Computed values

triclinic Al1 Be2 Ga1 N6 Si2 (space group P1, no. 1) / MACE-MPA-0 (machine-learned potential) / cell volume 111.9 Å³ / number of formula units Z 1
HfNi2Ga (space group Fm-3m) / r2SCAN meta-GGA / cell volume (Z = 4) 217.6 Å³
monoclinic Bi1 F8 Ta1 (space group P2_1/m, no. 11) / r2SCAN+rVV10 / cell volume (Z = 2) 291.4 Å³ / volume per atom 14.57 Å³
tetragonal Ca1 S2 Sr1 (space group P4/mmm, no. 123) / r2SCAN+rVV10 / cell volume 100.6 Å³ / number of atoms in the cell 4
rhombohedral Ba2 Bi1 O6 Tm1 (space group R-3, no. 148) / DFT (PBE) / cell volume (hexagonal axes) 479.1 Å³ / number of atoms in the cell 30
BiTa2S7 (space group P-1) / r2SCAN+rVV10 / cell volume (Z = 4) 876.8 Å³
tetragonal Cr1 Si1 (space group P4/nmm, no. 129) / r2SCAN meta-GGA / cell volume (4 atoms) 46.28 Å³
PbFCl-type LaOI / PET-OMat-S+D3(BJ) (machine-learned potential) (remark: doubtful: it relaxed to a cell whose proportions differ from the given one's by over 8%) / cell volume 153.9 Å³ / number of formula units Z 2
LaFeMoC2 (space group I-4m2) / DFT (PBEsol) / cell volume (10 atoms) 134.1 Å³
trigonal C1 N1 Nb1 Ti1 (space group P3m1, no. 156) / r2SCAN meta-GGA / cell volume 43.39 Å³ / number of atoms in the cell 4
FeTiTaO6 (space group Ima2) / r2SCAN+U / cell volume 435.6 Å³ / number of atoms in the cell 36 / volume per atom 12.10 Å³
B2 TlBr / PBE0 / cell volume 65.32 Å³ / number of atoms in the cell 2
trigonal I1 Ir1 O6 Sr1 (space group P312, no. 149) / SevenNet-l3i5 (machine-learned potential) / cell volume (Z = 1) 136.7 Å³
rhombohedral Co3 Ge1 Mo1 Si3 (space group R3, no. 146) / DFT (PBE) / cell volume (hexagonal axes) 298.9 Å³ / number of formula units Z 3 / volume per atom 12.45 Å³
ferroelectric orthorhombic HfO2 / PET-OMAD-S (machine-learned potential) / cell volume (Z = 4) 131.1 Å³ / volume per atom 10.92 Å³
tetragonal Br1 Ca1 H1 (space group P4/nmm, no. 129) / PBE+D3(BJ) / cell volume (Z = 2) 113.8 Å³
monoclinic Se3 Zr1 (space group P2_1/m, no. 11) / HSE06+D3 / cell volume 179.4 Å³ / number of atoms in the cell 8
orthorhombic Al4 As1 P2 Sb1 (space group Pmm2, no. 25) / DFT (PBEsol) / cell volume 184.4 Å³ / number of formula units Z 1 / volume per atom 23.05 Å³
cubic Cr4 Cu1 Ga1 S8 (space group F-43m, no. 216) / MACE-MPA-0 (machine-learned potential) / cell volume 997.8 Å³ / number of formula units Z 4
triclinic Be3 Bi2 P4 (space group P1, no. 1) / r2SCAN+rVV10 / cell volume 1433 Å³ / number of formula units Z 8
trigonal Cl6 Cs1 In1 V1 (space group P312, no. 149) / r2SCAN+U+rVV10 / cell volume 283.8 Å³ / number of formula units Z 1 / volume per atom 31.53 Å³
Mg6Bi2N (space group Fm-3m) / HSEsol+SOC / cell volume (Z = 4) 724.6 Å³
Sn2PtSe6 (space group C2/m) / rVV10 / cell volume (Z = 2) 452.1 Å³
cubic Pb1 Po1 (space group F-43m, no. 216) / HSE06 hybrid DFT / cell volume (8 atoms) 408.9 Å³